Simulation summary

* K2PbBe2F8 (potassium lead beryllium fluoride) (space group R-3m): r²SCAN shifted to the HSE06 gap direct-transition absorption onset at α = 1 × 10⁴ cm⁻¹ 7.22 eV, calculated absorption edge offset above Eg 0.10 eV, direct-transition absorption onset at α = 10 × 10⁴ cm⁻¹ 7.24 eV, α_dir(589 nm) 0.00 per μm, ideal solar cell efficiency η (thickness L = 0.5 μm, direct absorption) 0.0 %
* Sc5GeTe5 (space group C2/m): r²SCAN+rVV10 formation energy per atom -1.35 eV/atom
* HfNi5 intermetallic (space group Cmmm): PBEsol average volume per atom 11.8 Å^3/atom
* Sr4Zn3In intermetallic (space group I4/mmm): r2SCAN interband part of Im ε(ω) at a photon energy of 3 eV 4.3, interband part of Im ε(ω) at a photon energy of 5 eV 5.0
* CsCuCm2S4 (space group Cmcm): r²SCAN+rVV10 average net Bader charge per Cs atom 0.78 e, average net Bader charge per Cu atom 0.47 e, Bader partial charge averaged over Cm sites 1.83 e, average net Bader charge per S atom -1.23 e
* CrFe4Ni3 intermetallic (space group C2): r2SCAN (remark: doubtful) ρ_calc 8.111 g/cc, mean nearest-neighbour distance 2.461 Å, a-axis length 5.037 Å, b-axis length 10.04 Å, c-axis length 4.409 Å, conventional unit-cell parameter β 124.0 degrees
* HfTiNi3CuGa2 (space group P3m1), 1 + 1 superlattice: PET-OMat-S (machine-learned potential) average volume per atom 14.1 Å^3/atom
* YRhAs (yttrium rhodium arsenide) (space group P-62m): r2SCAN EFG tensor eigenvalue Vzz for Y 1.76 ×10²¹ V/m², EFG asymmetry parameter η at the Y site 0.25, EFG tensor eigenvalue Vzz for Rh -2.88 ×10²¹ V/m², EFG asymmetry parameter η at the Rh site 0.63
* CdZn2Sb3 (cadmium zinc antimonide) (space group P2_1/c), temperature: 600, bands: hse06, carriers: holes, doping: 19: AMSET without the carriers' screening of phonons (r²SCAN's bands fitted to HSE06's, with spin-orbit coupling) AMSET hole drift mobility at T = 600 K 144 cm2/V·s, AMSET hole mobility along the second-best axis at 600 K 69 cm2/V·s, Fröhlich scattering fraction for holes in the impurity-free crystal at 600 K 94 %, 1/τ_POP (holes, pure crystal, 600 K) 33.5 per ps, hole drift mobility μ computed using AMSET at a carrier density of 10¹⁹ cm⁻³ and 600 K 115 cm2/V·s, σ (p = 10¹⁹ cm⁻³, 600 K, AMSET) 185 S/cm
* LaZnIn5 (space group P4/mmm): r2SCAN interband part of Im ε(ω) at a photon energy of 0.5 eV 138, interband part of Im ε(ω) at a photon energy of 0.75 eV 76, interband part of Im ε(ω) at a photon energy of 1 eV 46, interband part of Im ε(ω) at a photon energy of 1.25 eV 33, interband part of Im ε(ω) at a photon energy of 1.5 eV 25, interband part of Im ε(ω) at a photon energy of 2 eV 19
* Mg3TeSe2 (space group Cc), Mg vacancy (V(Mg)), site 4a at 0.03 0.41 0.02: HSE06 (+2/0) level relative to the valence band maximum 0.78 eV, (+2/0) level's depth below the conduction band minimum 2.46 eV, acceptor ionization energy (0/-1) 1.25 eV, (0/-1) level's depth below the conduction band minimum 1.99 eV, (-1/-2) level relative to the valence band maximum 1.72 eV, (-1/-2) level's depth below the conduction band minimum 1.53 eV
* Cs2Rb3NaTa2O8 (space group R3): PBE0 formation energy per atom -2.24 eV/atom
* La3(TeO6)(BO3) (space group P6_3), positive charge carriers (holes): HSE06 + spin-orbit coupling (remark: The holes are so heavy that they may hop rather than move in bands, which the calculation assumes) thermoelectric power (TEP) at 900 K with doping of 1e+18 per cubic centimetre 889 uV/K, thermoelectric power (TEP) at 900 K with doping of 1e+19 per cubic centimetre 691 uV/K, thermoelectric power (TEP) at 900 K with doping of 1e+20 per cubic centimetre 492 uV/K, thermoelectric power (TEP) at 900 K with doping of 1e+21 per cubic centimetre 294 uV/K
* CaPd2Zn2 intermetallic (space group I4/mmm): r2SCAN electronic density of states at the Fermi level N(EF) 0.32 per eV per atom
* wollastonite (monocalcium silicate) (space group P-1), Li dopant on a Ca site (Li(Ca)), site 2i at 0.03 0.25 0.01: DD-RSH-CAM (remark: further charges may be stable) acceptor ionization energy (0/-1) 2.83 eV, (0/-1) level's depth below the conduction band minimum 6.22 eV
* PdPt3Au intermetallic (space group C2/m): r2SCAN Pd 4d partial density of states at the Fermi level per eV per Pd atom 1.07, Pt 5d partial density of states at the Fermi level per eV per Pt atom 1.18, Au 5d partial density of states at the Fermi level per eV per Au atom 0.28
* ordered Ta0.5Nb0.5WMo4 (space group P-1): r2SCAN a-axis length 5.268 Å, b-axis length 6.349 Å, c-axis length 6.931 Å, ρ_calc 12.17 g/cc, mean nearest-neighbour distance 2.729 Å, shortest Ta–X distance (X in the first shell) 2.764 Å
* LaY4AlO9 (lanthanum yttrium aluminum oxide) (space group Cm): r2SCAN calculated smallest valence-to-conduction band gap at the same k-point 4.219 eV
* Pt5PdSi3 (space group Amm2): PBEsol Debye temperature ΘD from the average sound velocity 251.4 K
* orthorhombic IrGe(101)/InSe(0001) [P6_3/mmc] junction: r²SCAN+rVV10 minimum interfacial distance 2.56 Å, interface dipole 0.50 eV
* Sr3TbRhO6 (strontium terbium rhodium oxide) (space group R-3c): r2SCAN root-mean-square displacement of Sr along one axis at 0 K 0.038 Å, root-mean-square displacement of Tb along one axis at 0 K 0.029 Å, root-mean-square displacement of Rh along one axis at 0 K 0.030 Å, root-mean-square displacement of O along one axis at 0 K 0.057 Å
* ordered Ba1.5Sr0.5SiO4 (space group P-3m1), free carriers (electrons): r²SCAN + spin-orbit coupling thermoelectric power (TEP) at 900 K with doping of 1e+18 per cubic centimetre -743 uV/K, thermoelectric power (TEP) at 900 K with doping of 1e+19 per cubic centimetre -544 uV/K, thermoelectric power (TEP) at 900 K with doping of 1e+20 per cubic centimetre -348 uV/K, thermoelectric power (TEP) at 900 K with doping of 1e+21 per cubic centimetre -160 uV/K
* ordered Zr0.5Ti0.5PtSi (space group P-4m2), -1.6% biaxial strain in the (100) plane: r2SCAN lowest zone-center optical phonon frequency (negative if imaginary) 104.5 cm⁻¹
* Mn3WO6 (space group R3): r²SCAN+U linear pressure coefficient of Eg -42.7 meV/GPa, calculated bandgap volume deformation potential αV 6.07 eV, calculated derivative of the smallest direct gap with respect to ln V 4.99 eV, logarithmic derivative of the magnetic moment with respect to volume 0.07, hydrostatic bulk modulus 142 GPa
* NbNi4Pd (space group F-43m): r2SCAN magnetic moment at the Nb site -0.08 μ_B, magnetic moment at the Ni site 0.27 μ_B
* vacancy-ordered double perovskite rubidium hexabromotitanate(IV): HSE06 calculated band gap 2.60 eV
* Ni2AuSn2 intermetallic (space group P3m1): HSE06 calculated band gap 0.00 eV
* CsNaTiO3 (cesium sodium titanium oxide) (space group Cmcm), positive charge carriers (holes): HSE06 + spin-orbit coupling thermoelectric power (TEP) at 300 K with doping of 1e+18 per cubic centimetre 719 uV/K, thermoelectric power (TEP) at 300 K with doping of 1e+19 per cubic centimetre 521 uV/K, thermoelectric power (TEP) at 300 K with doping of 1e+20 per cubic centimetre 323 uV/K, thermoelectric power (TEP) at 300 K with doping of 1e+21 per cubic centimetre 123 uV/K
* CaFe2O4 (space group Cmcm): r²SCAN+U net magnetization 0.00 μB/atom
* Cs2HgTl2Te2 (cesium mercury thallium telluride) (space group C2/m): r²SCAN+rVV10 hole effective mass at 7 degrees from the crystallographic a direction 0.19 m0, hole effective mass along the b axis 1.2 m0, hole eff. mass (7° from ab-plane normal) 3.6 m0
* CoCuAl3 intermetallic (space group R3m), (11-20) facet, 4.1 Å film: EAM (force field) surface energy 1.41 J m-2
* rhombohedral Sb2Te3 (space group R-3m), holes: r²SCAN + spin-orbit coupling (remark: The undoped crystal's own electrons and holes change the coefficient by 10 μV/K or more up to 10¹⁸ per cm³ at 300 K, up to 10¹⁹ at 600 K and up to 10²⁰ at 900 K, and the second set's often at heavier doping and lower temperature too. Those values hang on the gap, and on giving electrons and holes the same relaxation time. r2SCAN usually makes a gap too narrow. HSE06 gives these bands a gap of 0.04 eV) thermoelectric power (TEP) at 600 K with doping of 1e+18 per cubic centimetre 70 uV/K, thermoelectric power (TEP) at 600 K with doping of 1e+19 per cubic centimetre 195 uV/K, thermoelectric power (TEP) at 600 K with doping of 1e+20 per cubic centimetre 181 uV/K, thermoelectric power (TEP) at 600 K with doping of 1e+21 per cubic centimetre 59 uV/K